Simulation summary

With GGA-PBE, we obtain for RbKMnAs2 (Cmcm) a cell volume V of 613.6 Å³ and a number of formula units Z of 4.